First-principles data

r2SCAN run on Sr2PbO4 [Pbam], at 300 K finished: κph ∥ a = 5.9 W/mK, b-direction phonon thermal conductivity kph = 6.0 W/mK, lattice thermal conductivity κl in the c direction = 8.9 W/mK
r2SCAN run on monoclinic Zn₂Si₂As₃P [C2], calculated at 600 K finished: κph = 9.4 W/mK, lattice thermal conductivity κ_pure of isotopically pure material = 9.5 W/mK, κph with boundary scattering for 100 nm grains = 4.2 W/mK, thermal diffusivity α (lattice only) = 4.9 mm²/s, volumetric specific heat at constant volume = 1.93 MJ/(m³ K), Cv-weighted anharmonic phonon linewidth as % of frequency = 1.6
r2SCAN run on CaSi2B2O8 [P-1], at 600 K finished: κph = 3.0 W/mK, lattice thermal conductivity κ_pure of isotopically pure material = 3.0 W/mK, κph with boundary scattering for 100 nm grains = 2.8 W/mK, thermal diffusivity α (lattice only) = 0.72 mm²/s, volumetric specific heat at constant volume = 4.15 MJ/(m³ K), Cv-weighted anharmonic phonon linewidth as % of frequency = 5.8
r2SCAN+U run on 1:2 ordered perovskite barium cobalt niobate, calculated at 300 K finished: κph ∥ a = 5.0 W/mK, b-direction phonon thermal conductivity kph = 5.0 W/mK, lattice thermal conductivity κl in the c direction = 4.2 W/mK
r2SCAN run on orthorhombic strontium lutetium oxide (SrLu₂O₄) [Cmcm], calculated at 300 K finished: κph = 8.9 W/mK, lattice thermal conductivity κ_pure of isotopically pure material = 8.9 W/mK, κph with boundary scattering for 100 nm grains = 6.1 W/mK, thermal diffusivity α (lattice only) = 3.6 mm²/s, volumetric specific heat at constant volume = 2.46 MJ/(m³ K), Cv-weighted anharmonic phonon linewidth as % of frequency = 1.9
r2SCAN run on PbFCl-type NdSeF, calculated at 600 K finished: κph ∥ a = 2.3 W/mK, b-direction phonon thermal conductivity kph = 2.3 W/mK, lattice thermal conductivity κl in the c direction = 1.9 W/mK
r2SCAN+rVV10 run on orthorhombic CuBiSe₂ [Pnma], calculated at 300 K finished: κph = 1.5 W/mK, lattice thermal conductivity κ_pure of isotopically pure material = 1.5 W/mK, κph with boundary scattering for 100 nm grains = 1.0 W/mK, thermal diffusivity α (lattice only) = 0.94 mm²/s, volumetric specific heat at constant volume = 1.63 MJ/(m³ K), Cv-weighted anharmonic phonon linewidth as % of frequency = 4.6
r2SCAN+U run on trigonal V₂FeAg₂RbO₈ [P-3], calculated at 300 K finished: κph ∥ a = 1.9 W/mK, b-direction phonon thermal conductivity kph = 1.9 W/mK, lattice thermal conductivity κl in the c direction = 1.2 W/mK
r2SCAN+U run on hexagonal CrMn₃O₈ [P6₃mc], calculated at 300 K finished: κph = 22 W/mK, lattice thermal conductivity κ_pure of isotopically pure material = 22 W/mK, κph with boundary scattering for 100 nm grains = 11 W/mK, thermal diffusivity α (lattice only) = 7.6 mm²/s, volumetric specific heat at constant volume = 2.85 MJ/(m³ K), Cv-weighted anharmonic phonon linewidth as % of frequency = 0.69
r2SCAN run on RbCrSe2 [R3m], at 600 K finished: κph = 2.1 W/mK, lattice thermal conductivity κ_pure of isotopically pure material = 2.1 W/mK, κph with boundary scattering for 100 nm grains = 1.7 W/mK, thermal diffusivity α (lattice only) = 1.3 mm²/s, volumetric specific heat at constant volume = 1.64 MJ/(m³ K), Cv-weighted anharmonic phonon linewidth as % of frequency = 3.0
r2SCAN run on monoclinic Ni₂BaS₄ [P2₁/m], calculated at 600 K finished: κph = 2.5 W/mK, lattice thermal conductivity κ_pure of isotopically pure material = 2.5 W/mK, κph with boundary scattering for 100 nm grains = 1.9 W/mK, thermal diffusivity α (lattice only) = 1.2 mm²/s, volumetric specific heat at constant volume = 1.97 MJ/(m³ K), Cv-weighted anharmonic phonon linewidth as % of frequency = 2.6
r2SCAN run on cubic Co₅NiS₈ [F-43m], calculated at 300 K (remark: metallic, and in good metals electrons carry most of the heat; the lattice part leaves out scattering by electrons, so may be too high) finished: κph = 19 W/mK, lattice thermal conductivity κ_pure of isotopically pure material = 19 W/mK, κph with boundary scattering for 100 nm grains = 9.8 W/mK, thermal diffusivity α (lattice only) = 7.9 mm²/s, volumetric specific heat at constant volume = 2.44 MJ/(m³ K), Cv-weighted anharmonic phonon linewidth as % of frequency = 0.54
r2SCAN+U+rVV10 run on rhombohedral Mn₃CaCl₈ [R-3m], calculated at 300 K finished: κph = 2.4 W/mK, lattice thermal conductivity κ_pure of isotopically pure material = 2.4 W/mK, κph with boundary scattering for 100 nm grains = 1.9 W/mK, thermal diffusivity α (lattice only) = 1.5 mm²/s, volumetric specific heat at constant volume = 1.62 MJ/(m³ K), Cv-weighted anharmonic phonon linewidth as % of frequency = 3.5
r2SCAN+rVV10 run on Y2Se2S [Immm], at 600 K finished: κph = 3.9 W/mK, lattice thermal conductivity κ_pure of isotopically pure material = 3.9 W/mK, κph with boundary scattering for 100 nm grains = 2.9 W/mK, thermal diffusivity α (lattice only) = 2.6 mm²/s, volumetric specific heat at constant volume = 1.49 MJ/(m³ K), Cv-weighted anharmonic phonon linewidth as % of frequency = 2.9
r2SCAN run on triclinic SrMgSnP₂O₈ [P-1], calculated at 300 K finished: κph = 1.2 W/mK, lattice thermal conductivity κ_pure of isotopically pure material = 1.2 W/mK, κph with boundary scattering for 100 nm grains = 1.1 W/mK, thermal diffusivity α (lattice only) = 0.63 mm²/s, volumetric specific heat at constant volume = 1.95 MJ/(m³ K), Cv-weighted anharmonic phonon linewidth as % of frequency = 4.1
r2SCAN run on MoP [P-6m2], at 600 K (remark: metallic, and in good metals electrons carry most of the heat; by r2SCAN, their part is 66 W/(m K) at 300 K; the lattice part leaves out scattering by electrons, so may be too high) finished: κph ∥ a = 19 W/mK, b-direction phonon thermal conductivity kph = 19 W/mK, lattice thermal conductivity κl in the c direction = 33 W/mK
r2SCAN run on cubic SnAuLa [F-43m], calculated at 300 K finished: κph = 2.4 W/mK, lattice thermal conductivity κ_pure of isotopically pure material = 2.4 W/mK, κph with boundary scattering for 100 nm grains = 1.4 W/mK, thermal diffusivity α (lattice only) = 1.7 mm²/s, volumetric specific heat at constant volume = 1.44 MJ/(m³ K), Cv-weighted anharmonic phonon linewidth as % of frequency = 2.4
r2SCAN+rVV10 run on NaI [Fm-3m], at 300 K finished: κph = 2.2 W/mK, lattice thermal conductivity κ_pure of isotopically pure material = 2.2 W/mK, κph with boundary scattering for 100 nm grains = 1.5 W/mK, thermal diffusivity α (lattice only) = 1.7 mm²/s, volumetric specific heat at constant volume = 1.24 MJ/(m³ K), Cv-weighted anharmonic phonon linewidth as % of frequency = 7.6 [lab value: thermal conductivity = 0.018 W/(cm K) (rocksalt, 298 K)]
r2SCAN run on CuAl2AsSe2 [I-4m2], at 600 K finished: κph ∥ a = 4.3 W/mK, b-direction phonon thermal conductivity kph = 4.3 W/mK, lattice thermal conductivity κl in the c direction = 2.2 W/mK
r2SCAN run on orthorhombic GaBa₄SbO₈ [Cmmm], calculated at 600 K finished: κph = 2.1 W/mK, lattice thermal conductivity κ_pure of isotopically pure material = 2.1 W/mK, κph with boundary scattering for 100 nm grains = 1.7 W/mK, thermal diffusivity α (lattice only) = 0.83 mm²/s, volumetric specific heat at constant volume = 2.50 MJ/(m³ K), Cv-weighted anharmonic phonon linewidth as % of frequency = 5.7
r2SCAN run on orthorhombic HgCu₂SiSe₄ [Pmn2₁], calculated at 300 K finished: κph = 1.1 W/mK, lattice thermal conductivity κ_pure of isotopically pure material = 1.1 W/mK, κph with boundary scattering for 100 nm grains = 0.69 W/mK, thermal diffusivity α (lattice only) = 0.65 mm²/s, volumetric specific heat at constant volume = 1.72 MJ/(m³ K), Cv-weighted anharmonic phonon linewidth as % of frequency = 4.2
r2SCAN run on orthorhombic BaTe₂O₆ [Cmcm], calculated at 300 K finished: κph = 1.8 W/mK, lattice thermal conductivity κ_pure of isotopically pure material = 1.8 W/mK, κph with boundary scattering for 100 nm grains = 1.6 W/mK, thermal diffusivity α (lattice only) = 0.82 mm²/s, volumetric specific heat at constant volume = 2.18 MJ/(m³ K), Cv-weighted anharmonic phonon linewidth as % of frequency = 3.6
r2SCAN run on orthorhombic CrAsTe [Pca2₁], calculated at 300 K finished: κph ∥ a = 14 W/mK, b-direction phonon thermal conductivity kph = 13 W/mK, lattice thermal conductivity κl in the c direction = 15 W/mK
r2SCAN run on orthorhombic Al₂Ru [Fddd], calculated at 600 K finished: κph ∥ a = 8.9 W/mK, b-direction phonon thermal conductivity kph = 7.7 W/mK, lattice thermal conductivity κl in the c direction = 9.0 W/mK